Computed values

Crystal; Symmetry; System; Method; Remark; Result
rhombohedral In3VO7; R3m; under biaxial strain of -2% in the (0001) plane; DFT (PBEsol); -; "elastic strain energy 2.655 meV per atom; mean biaxial stress (tension positive) -1.328 GPa"
Ga7N3As3Sb; Imm2; +2% uniaxial strain along [100], other dimensions held; PET-MAD-S 1.6 (machine-learned potential); -; "elastic strain energy 3.357 meV per atom; stress along the uniaxial loading direction (positive for tension) 2.996 GPa"
NbFe2In; Fm-3m; +1% biaxial strain in the (110) plane; r2SCAN meta-GGA; -; "elastic strain energy 3.429 meV per atom; mean biaxial stress (tension positive) 3.807 GPa"
trigonal ditantalum nitride; P-31m; +2.4% strain applied along the [1-100] axis; PET-MAD-S 1.6 (machine-learned potential); -; "elastic strain energy 6.001 meV per atom; stress along the uniaxial loading direction (positive for tension) 6.009 GPa"
C49 hafnium digermanide; -; +1% strain applied along the [001] axis; CHGNet 0.3.0 (machine-learned potential); -; "elastic strain energy 0.387 meV per atom; stress along the uniaxial loading direction (positive for tension) 0.630 GPa"
Cu3TaS3Te; R3m; +3.38% shear strain between [0001] and [1-100]; PET-MAD-S 1.6 (machine-learned potential); -; "elastic strain energy 2.434 meV per atom; shear stress 1.055 GPa"
tetragonal La2Ir3CuGa4; P-4m2; under biaxial strain of -1% in the (110) plane; HSE06 hybrid DFT; doubtful; elastic strain energy 1.030 meV per atom
rhombohedral PtSe; R3m; +3% (0001) biaxial strain, out-of-plane dimension fixed; PET-OMAD-S (machine-learned potential); -; "elastic strain energy 27.22 meV per atom; mean biaxial stress (tension positive) 7.072 GPa"
BaGeO3; R-3; +1% biaxial strain in the (11-20) plane; rigid-ion Morse (force field); -; "elastic strain energy 1.870 meV per atom; mean biaxial stress (tension positive) 2.112 GPa"
BeZn3Te4; P-43m; +3% biaxial strain in the (001) plane, other dimensions held; r2SCAN meta-GGA; -; "elastic strain energy 16.55 meV per atom; mean biaxial stress (tension positive) 3.064 GPa"
β-gallium(II) sulfide; P63/mmc; strained +2.4% in shear between [1-100] and [0001]; PET-MAD-S 1.6+D3(BJ) (machine-learned potential); -; "elastic strain energy 0.310 meV per atom; shear stress 0.193 GPa"
MgCu2SiS4; Pmn21; +1% biaxial strain in the (001) plane; DFT (PBEsol); -; "elastic strain energy 1.638 meV per atom; mean biaxial stress (tension positive) 1.432 GPa"